Simulation summary

With r²SCAN+D3(BJ), we obtain for Br substituting for S (site 3 of 3) in Mo2S3Se in P-6m2 (1 in 18) a net magnetic moment of the simulation cell (spin only) of 0.998 μB and a highest spin moment of any atom of 0.212 μB.
With r²SCAN, we obtain for ruthenium on the aluminum site (Ru_Al) in aluminium antimonide (1 in 16) a net magnetic moment of the simulation cell (spin only) of 1 μB and a highest spin moment of any atom of 0.677 μB.
Calculations on Ag substituting for Cu in CuTa2O6 in Imm2 (1 in 4) with PBE0 (remark: doubtful: a missing or small moment may come from starting with too little spin, or none) yield a net magnetic moment of the simulation cell (spin only) of 2 μB.
With PBEsol, we obtain for a neutral Fe vacancy (site 2 of 3) in Mn2Fe3Ga3 in Pmmm (32-atom cell) (remark: doubtful) a net magnetic moment of the simulation cell (spin only) of 42.32 μB.